DFT (r2SCAN) run on Nd₆Mg₂₃C (space group Fm-3m, cubic) finished: cell volume = 2975 Å³, number of formula units Z = 4, volume per atom = 24.79 Å³
r2SCAN+U run on MgMnGe₃O₈ (space group P6₃mc, hexagonal) finished: cell volume = 277.2 Å³, number of formula units Z = 2
rev-vdW-DF2 run on Au₂Ag₂SnSb (space group R3m, rhombohedral) finished: conventional cell volume (hexagonal axes, 18 atoms) = 410.9 Å³, volume per atom = 22.83 Å³
DFT-PBE run on Be2C (space group Fm-3m) finished: conventional cell volume (12 atoms) = 81.36 Å³
SCAN+rVV10 run on B2 IrAl finished: volume of the unit cell = 25.92 Å³, number of formula units Z = 1, volume per atom = 12.96 Å³
PET-OMat-S (machine-learned potential) run on LiHf₂N₃ (space group C2/m, monoclinic) finished: volume of the conventional unit cell = 139.3 Å³, number of atoms in the cell = 12, volume per atom = 11.61 Å³
DFT-PBEsol run on Sr2Ni (space group P-1) finished: unit-cell volume = 207.2 Å³, number of atoms in the cell = 6, volume per atom = 34.53 Å³
r2SCAN+D4 run on NbOF₂ (space group C2, monoclinic) finished: unit cell volume = 209.9 Å³, number of atoms in the cell = 16
DFT (r2SCAN) run on GePb11 (space group P31m) finished: cell volume V (12 atoms) = 480.8 Å³, volume per atom = 40.06 Å³
vdW-DF-cx run on SnGe₂Si₅ (space group P3m1, trigonal) finished: cell volume V = 179.7 Å³, number of formula units Z = 1
r2SCAN+D3(BJ) run on In2SSe2 (space group R3m) finished: cell volume V (hexagonal axes, 15 atoms) = 365.4 Å³
DFT-PBE run on Cs2ScTa2O8 (space group P4/mmm) finished: unit cell volume (13 atoms) = 227.8 Å³, volume per atom = 17.53 Å³
optB86b-vdW run on Po₂Te (space group P-3m1, trigonal) finished: volume of the unit cell = 105.8 Å³, number of formula units Z = 1
MACE-MPA-0 (machine-learned potential) run on V2Ni2GeSi (space group P4mm) finished: cell volume (6 atoms) = 75.02 Å³, volume per atom = 12.50 Å³
r2SCAN+rVV10 run on RbPbVS₄ (space group P2₁/m, monoclinic) finished: conventional cell volume = 380.9 Å³, number of formula units Z = 2
DFT (r2SCAN) run on La₃BiO₃ (space group C2/m, monoclinic) finished: unit-cell volume (Z = 4) = 629.3 Å³